Computed values

C14H8Cl2 in P-1 by r2SCAN+rVV10 => conventional cell volume 499.7 Å³, number of formula units Z 2
SrMg5As4 in P-3m1, no. 164 by rMS-RPBEl => cell volume (Z = 1) 238.0 Å³, volume per atom 23.80 Å³
Rh2IrPt4Cu2 in I4/mmm, no. 139 by r2SCAN+rVV10 => unit cell volume 249.1 Å³, number of formula units Z 2
NbSiC2 in P63mc, no. 186 by DFT-PBEsol => volume of the unit cell 97.16 Å³, number of formula units Z 2
Zn4NiSe5 in P1, no. 1 by DFT (r2SCAN) => unit cell volume 223.1 Å³, number of formula units Z 1
wakefieldite-(Nd) (neodymium vanadate) by DFT (r2SCAN) => unit-cell volume (Z = 4) 349.0 Å³
Hf2PtSi2 in Immm, no. 71 by DFT (r2SCAN) => cell volume V 164.4 Å³, number of atoms in the cell 10
Sr4PtPd in C2/m, no. 12 by DFT-PBEsol => unit-cell volume 450.8 Å³, number of formula units Z 2
NaYV3O8 in P3m1, no. 156 by PBE+U => volume of the conventional unit cell 158.1 Å³, number of formula units Z 1
TaSe2H in R3m, no. 160 by DFT (LDA) => cell volume V (hexagonal axes) 190.9 Å³, number of formula units Z 3
hexagonal WC in P-6m2 by DFT (LDA) => unit cell volume (Z = 1) 20.41 Å³
Pd3WS3Se2 in Cm, no. 8 by DFT-PBEsol => cell volume 327.7 Å³, number of atoms in the cell 18
Ti2TaNbC4 in P4mm, no. 99 by DFT (LDA) => cell volume V 82.38 Å³, number of formula units Z 1
PbCdTe2 in R-3m, no. 166 by MACE-MPA-0 (machine-learned potential) => unit cell volume (hexagonal axes, Z = 3) 382.5 Å³, volume per atom 31.87 Å³
bismuth tellurochloride in P63mc, no. 186 by SevenNet-0+D3(BJ) (machine-learned potential) => unit cell volume 194.9 Å³, number of formula units Z 2, volume per atom 32.49 Å³
FePt5Ni6 in Immm by EAM (force field) => cell volume 293.2 Å³, number of atoms in the cell 24, volume per atom 12.22 Å³
BaAl2SnO6 in R32, no. 155 by DFT (r2SCAN) => conventional cell volume (hexagonal axes, Z = 3) 331.4 Å³
DyLuZn17 in R3m, no. 160 by DFT-PBEsol => unit-cell volume (hexagonal axes) 860.0 Å³, number of atoms in the cell 57
In2WO6 in I-42m, no. 121 by LAK => cell volume V 239.1 Å³, number of formula units Z 2
rubidium lithium molybdate in I-4, no. 82 by DFT (r2SCAN) => unit cell volume 259.1 Å³, number of atoms in the cell 14
Zr5Ti4N10 in Cmc21, no. 36 by DFT (r2SCAN) => cell volume (Z = 4) 873.2 Å³, volume per atom 11.49 Å³
BiZnTe in R-3m, no. 166 by r2SCAN+D4 => cell volume V (hexagonal axes) 575.6 Å³, number of formula units Z 6
ordered PbTe0.5Se0.5 in P4mm, no. 99 by DFT-PBEsol => cell volume (4 atoms) 118.1 Å³
NbZn2Mg in P4/mmm, no. 123 by DFT-PBEsol => cell volume V 63.09 Å³, number of atoms in the cell 4
LaPd2Ga3 in P6/mmm by DFT-PBEsol => unit-cell volume (6 atoms) 107.5 Å³
EuMoO4Cl in P-1, no. 2 by DFT (r2SCAN) => cell volume V 255.4 Å³, number of atoms in the cell 14
monoclinic gallium(III) sulfide in Cc, no. 9 by DFT (r2SCAN) => cell volume V (20 atoms) 439.5 Å³
CuFeInO4 in P21/m, no. 11 by r2SCAN+U => unit cell volume (Z = 2) 164.1 Å³
FePd6Al in Cmmm, no. 65 by DFT (r2SCAN) => unit cell volume (Z = 2) 232.3 Å³
RhSb3Se3S5 in Cm, no. 8 by r2SCAN+rVV10 => unit cell volume (24 atoms) 557.9 Å³
BeHfTe in Cmcm by r2SCAN+rVV10 => cell volume V (12 atoms) 240.0 Å³
Mg4NiIn in Immm, no. 71 by DFT (r2SCAN) => volume of the unit cell 483.6 Å³, number of formula units Z 4